triclinic Hg2Mo2O7 (space group P-1) was studied in DFT-r2SCAN, where its avg. Bader vol. (Hg) equals 24.8 Å³, its avg. Bader vol. (Mo) equals 9.1 Å³ and its avg. Bader vol. (O) equals 14.0 Å³.